According to r2SCAN, Zr2Co2Ir [Immm] has an elastic tensor component C11 of 262 GPa, an elastic tensor component C12 of 157 GPa, an elastic tensor component C13 of 132 GPa, an elastic tensor component C22 of 299 GPa, an elastic tensor component C23 of 142 GPa and an elastic tensor component C33 of 232 GPa.
According to r2SCAN, Y2Ni4Ge3Si [P-4m2] has an interband ε2 at 3 eV of 9.6 and an interband ε2 at 5 eV of 9.6.
According to r²SCAN+rVV10, C13H8BrNOS [P21] has an effective hole mass parallel to b of 3.4 m_e and a hole effective mass along the a axis of 43 m_e.
At the r2SCAN level, DyMoO4F [P21/c] shows a bulk modulus B0 of 94 GPa.
According to r2SCAN, Y2Fe2Co15 [R-3m] has an enthalpy of formation of -0.1 eV/atom.
According to r²SCAN+U, Cs2TlPuBr6 [Pmmn] has an energy above the ground-state hull of 29 meV/atom and a ρ of 4.44 g/cm³.
According to r2SCAN, Ni5Ga2Al [I4/mmm] has a Ni–Ga nearest-neighbor distance of 2.45 Å, a Ni–Al nearest-neighbor distance of 2.50 Å and a Ni–Ni nearest-neighbor distance of 2.50 Å.
According to rVV10, PtTeSe4 [P-1] (remark: without LO-TO splitting) has a top zone-centre optical mode of 201 cm^-1.